DFT results

According to r²SCAN+U, Li6CoV(CO3)2(PO4)2 (Pm) has a mean spins with what they induce (Co) of 3 μB and a mean spins with what they induce (V) of 3 μB.

At the r²SCAN+rVV10 level, CsKSnSe2S (C2/m) shows a hole mass (along b) of 0.80 m_e, a hole mass (at 10° from the normal to the ab plane) of 2.2 m_e and a hole mass (at 10° from a) of 8.0 m_e.

At the r²SCAN+rVV10 with HSE06 band edges level, the copper zinc germanium selenide (103) [I-42m]/potassium phosphide (0001) [P6_3/mmc] interface, lattice match 3 shows a valence offset (film less substrate) of -0.559 eV and a conduction offset (film less substrate) of -0.636 eV.

At the r²SCAN+rVV10 with HSE06 band edges level, a F-for-Se substitution in CaCdSn2Se4 (P2/m) (site 2n at 0.25 0.5 0.24, in the growth that favours it most) shows a formation energy with Fermi level at valence band top (charge +1) of 0.58 eV, a formation energy with Fermi level at valence band top (charge 0) of 0.85 eV and a formation energy with Fermi level at valence band top (charge -1) of 1.72 eV.

According to r²SCAN+rVV10, amorphous Si76H24 at 2.240 g/cm³ (remark: a learned potential made the glass; this method failed its lab check; its conductivities tend to be low) has a Allen-Feldman thermal conductivity (100 K) of 0.358 W/(m K), a Allen-Feldman thermal conductivity (150 K) of 0.459 W/(m K), a Allen-Feldman thermal conductivity (200 K) of 0.521 W/(m K), a Allen-Feldman thermal conductivity (250 K) of 0.560 W/(m K), a Allen-Feldman thermal conductivity (400 K) of 0.615 W/(m K) and a Allen-Feldman thermal conductivity (500 K) of 0.630 W/(m K).

In the lab, NaClO3 (P213) shows a formation enthalpy of -365.8 kJ/mol (298 K). According to DFT-r2SCAN, sodium chlorate (NaClO3) (P2_13) has an energy of formation of -0.7 eV/atom.

At the DFT-r2SCAN level, ScWB2 (Cmcm) shows a density of 8.76 g/cm³, an energy above competing phases of 169 meV/atom, a cohesive energy of 6.60 eV/atom and a states at Fermi level of 0.35 per eV per atom.

According to DFT-r2SCAN, La2MgRh4Ge3 (P-4m2) has a field gradient Vzz (La) of -4.58 ×10²¹ V/m², a field gradient's asymmetry (La) of 0.91, a quadrupole coupling size (La) of 22.8 MHz, a highest NQR line (La) of 4.45 MHz, a field gradient Vzz (Mg) of 0.27 ×10²¹ V/m² and a field gradient's asymmetry (Mg) of 0.00.

At the r²SCAN with HSE06 band edges level, interstitial H in H-type La2Si2O7 (P-1) (in the growth that favours it most) shows a formation energy with Fermi level at valence band top (charge +1) of -2.49 eV and a formation energy with Fermi level at valence band top (charge -1) of 5.92 eV.

At the DFT-r2SCAN level, Co3Ge4 (C2/m) shows an elastic constant (C46) of 16.5 GPa.

At the r²SCAN with spin–orbit coupling level, Sc4MnZn3 (P4/mmm) shows a spin magnetisation of 0.22 T.

According to r²SCAN+rVV10, IrI2Br2 (I4_122) has a net moment of 0.0 μB/atom.

According to DFT-r2SCAN, Ca2Ni3IrGa4 (P-4m2) has a states at the Fermi level of 0.46 per eV per atom.

At the DFT-r2SCAN level, α-La2W2O9 (at 300 K) shows a cubic forces at classical thermal displacements percent of harmonic of 14, a four phonon percent of heat carrying phonons scattering of 8 and a tunnelling percent of conductivity of 26.

According to DFT-r2SCAN, Ba2Mg(BO3)2 (R-3m) has a shear modulus of 26.9 GPa, a Young's modulus of 73.9 GPa, a Poisson ratio of 0.37, a density of 5.05 g/cm³, a hydrostatic bulk modulus of 88.4 GPa and a universal anisotropy index of 12.

According to DFT-r2SCAN, Nb4FeCo (I422) has an elastic constant (C11) of 257 GPa, an elastic constant (C12) of 115 GPa, an elastic constant (C13) of 154 GPa, an elastic constant (C33) of 288 GPa, an elastic constant (C44) of 46.1 GPa and an elastic constant (C66) of 51.2 GPa.

At the DFT-r2SCAN level, Mg2Al3TiS8 (R-3m) shows a rms displacement at 298 K (Mg, c) of 0.097 Å, a rms displacement at 298 K (Mg, perpendicular to c) of 0.096 Å, a rms displacement at 298 K (Al, c) of 0.096 Å, a rms displacement at 298 K (Al, perpendicular to c) of 0.095 Å, a rms displacement at 298 K (Ti, c) of 0.084 Å and a rms displacement at 298 K (Ti, perpendicular to c) of 0.095 Å.

At the r²SCAN+rVV10 with HSE06 band edges level, a Nd-for-Ba substitution in BaB2Se4 (Cc) shows a unpaired electrons outside 4f shells (charge +1) of 0.00, a unpaired electrons outside 4f shells (charge 0) of 1 and a unpaired electrons outside 4f shells (charge -1) of 0.00.

At the DFT-r2SCAN level, a (110) slab of ZrZn4 (Fm-3m) shows a surface energy of 1.5 J/m2.

At the DFT-r2SCAN level, an As-for-P substitution in Ni2PO5 (Fddd) (1 in 4) shows a substitution energy of 4.2 eV.

According to r²SCAN+U, Mn2AlO4 (Pnma) has a Neel temperature of 87 K, a mean field temperature of 149 K, a Curie Weiss temperature of 107 K, a magnon bandwidth of 35 meV, a fastest magnon speed of 1.1 km/s and a slowest magnon speed of 0.41 km/s.

At the DFT-r2SCAN level, NaZnP (P4/nmm) shows a theoretical band gap of 1.2 eV.

According to r²SCAN+rVV10, non-crystalline Zn0.48Mg0.3In0.12Ga0.1O1.11 (remark: a learned potential made the glass) has a harmonic heat capacity (100 K) of 0.227 J/(g K), a harmonic heat capacity (150 K) of 0.338 J/(g K), a harmonic heat capacity (200 K) of 0.424 J/(g K), a harmonic heat capacity (250 K) of 0.487 J/(g K), a harmonic heat capacity (300 K) of 0.532 J/(g K) and a harmonic heat capacity (400 K) of 0.587 J/(g K).

According to r²SCAN+rVV10, Pd3Sn(100) [Pm-3m] grown on copper aluminum ditelluride (001) [I-42d] has a shortest distance across of 2.42 Å.